{"compound": "WMn4Ir", "space_group": "F-43m, cubic", "method": "DFT (r2SCAN)", "magnetic moment [μB per atom]": 0.0}
{"compound": "Sn3Si2GeN8", "space_group": "Cm, monoclinic", "system": "at 10 GPa", "method": "hybrid DFT (HSE06)", "CBM effective mass [m_e]": 0.32}
{"compound": "MgCdSe2", "space_group": "P-4m2, tetragonal", "system": "magnesium vacancy defect (VMg)", "method": "hybrid DFT (HSE06)", "remark": "further charges may be stable", "ε(2+/0) − Ev [eV]": 0.75, "Ec − ε(2+/0) [eV]": 1.74, "ε(0/2−) − Ev [eV]": 1.14, "Ec − ε(0/2−) [eV]": 1.36}
{"compound": "Zr4Al5", "space_group": "I4/mmm, tetragonal", "method": "r²SCAN with the coupling to phonons", "electronic heat capacity coefficient calculated with r2SCAN, after any correction for spin-orbit interaction [mJ/(mol K²)]": 20.90}